At the r2SCAN+rVV10 level, AcBr3 in P63/m shows an average net Bader charge per Ac atom of 2.18 e and an average net Bader charge per Br atom of -0.73 e.
At the DFT-r2SCAN level, intermetallic V$_{5}$Re$_{4}$ in I4/mmm shows an average net Bader charge per V atom of 0.74 e and an average net Bader charge per Re atom of -0.92 e.
At the r2SCAN+rVV10 level, K2CeAcSe4 in P2/m shows an average net Bader charge per K atom of 0.80 e, an average net Bader charge per Ce atom of 1.83 e, an average net Bader charge per Ac atom of 1.99 e and an average net Bader charge per Se atom of -1.36 e.
At the DFT-r2SCAN level, Cu$_{2}$ZrSeS$_{2}$ in C2/m shows an average net Bader charge per Cu atom of 0.41 e, an average net Bader charge per Zr atom of 2.04 e, an average net Bader charge per Se atom of -0.71 e and an average net Bader charge per S atom of -1.07 e.